First-principles data

r2SCAN meta-GGA predicts that TiSiH (Cmcm) has a unit cell volume (12 atoms) of 124.1 Å³.
r2SCAN meta-GGA predicts that Sr2InNbO6 (P21/c) has a unit cell volume (20 atoms) of 268.6 Å³.
r2SCAN meta-GGA predicts that K2PbI4 (C2/m) has a unit cell volume (14 atoms) of 620.2 Å³.
EAM (force field) predicts that Zr3TiPt4Pd8 (I4/mmm) has a unit cell volume (32 atoms) of 537.6 Å³ and a volume per atom of 16.80 Å³.
r2SCAN+rVV10 gives BiIn3S4 (Cc) a unit cell volume (32 atoms) of 813.1 Å³.
r2SCAN+D4 gives C2H7As (P-1) a unit cell volume (Z = 2) of 203.8 Å³.
r2SCAN meta-GGA gives Y6Au5Ga (Immm) a unit cell volume of 553.9 Å³ and a number of formula units Z of 2.
r2SCAN meta-GGA gives MgBe2H6 (Ibam) a unit cell volume of 345.6 Å³ and a number of formula units Z of 4.
r2SCAN+U+rVV10 predicts that Cu3VO4 (I-42m) has a unit cell volume of 181.6 Å³ and a number of atoms in the cell of 16.
r2SCAN+rVV10 gives V2Se5 (Pmmn) a unit cell volume (14 atoms) of 396.6 Å³.
GGA-PBEsol gives RuCu2Al (Fm-3m) a unit cell volume (Z = 4) of 200.9 Å³.
r2SCAN meta-GGA predicts that Nb4O9(O2) (P1) has a unit cell volume (15 atoms) of 183.5 Å³.
GGA-PBEsol predicts that Cu2ZnHfSe4 (I-4) has a unit cell volume of 357.8 Å³ and a number of atoms in the cell of 16.
GGA-PBEsol predicts that ZnHgS2 (P-4m2) has a unit cell volume (4 atoms) of 88.60 Å³.
GGA-PBEsol gives NaFeO2 (P41212) a unit cell volume (16 atoms) of 218.6 Å³ and a volume per atom of 13.66 Å³.
PBE+D3(BJ) gives CaCdZn2Br8 (P-1) a unit cell volume of 332.6 Å³ and a number of formula units Z of 1.
r2SCAN meta-GGA gives CdTe a unit cell volume (8 atoms) of 282.0 Å³ and a volume per atom of 35.25 Å³.
HSE06 hybrid DFT gives Ca2LaAlN (P4/mmm) a unit cell volume (5 atoms) of 123.3 Å³.
GGA-PBEsol gives SrCo3O4 (P4/mmm) (remark: doubtful) a unit cell volume (8 atoms) of 101.6 Å³.
r2SCAN meta-GGA predicts that FeB-type TiB has a unit cell volume of 84.72 Å³ and a number of formula units Z of 4.
PET-OMat-S (machine-learned potential) predicts that SrBaO2 (I41/amd) has a unit cell volume of 318.4 Å³, a number of formula units Z of 4 and a volume per atom of 19.90 Å³.
HSE06 hybrid DFT gives MgZnO2 (Imma) a unit cell volume of 305.0 Å³ and a number of formula units Z of 8.
r2SCAN meta-GGA predicts that NaGeNbO5 (P21/c) has a unit cell volume of 412.2 Å³ and a number of formula units Z of 4.
HSE06 hybrid DFT gives TlAs3O8 (P-3) a unit cell volume (12 atoms) of 182.2 Å³ and a volume per atom of 15.18 Å³.
GGA-PBE predicts that Ta3Zr2NbSn2 (Pm) has a unit cell volume of 161.6 Å³ and a number of formula units Z of 1.
PET-OMat-S (machine-learned potential) gives NiAgTe (F-43m) a unit cell volume (12 atoms) of 232.3 Å³.
HSE06 hybrid DFT gives YbLa2O4I (P4/mmm) a unit cell volume (Z = 1) of 155.9 Å³ and a volume per atom of 19.49 Å³.
r2SCAN+U+rVV10 gives KNiCrF6 (P2/m) a unit cell volume of 595.8 Å³, a number of atoms in the cell of 45 and a volume per atom of 13.24 Å³.
GGA-PBE predicts that Mn3Ge (P63/mmc) has a unit cell volume (8 atoms) of 96.68 Å³.
rev-vdW-DF2 predicts that Ti2SSe3 (Pm) has a unit cell volume of 125.0 Å³, a number of formula units Z of 1 and a volume per atom of 20.83 Å³.
r2SCAN meta-GGA gives Li4BaCaPt4 (P4/mmm) a unit cell volume of 193.9 Å³ and a number of formula units Z of 1.
r2SCAN meta-GGA predicts that Ca2Ni2Al (Immm) has a unit cell volume of 197.0 Å³ and a number of atoms in the cell of 10.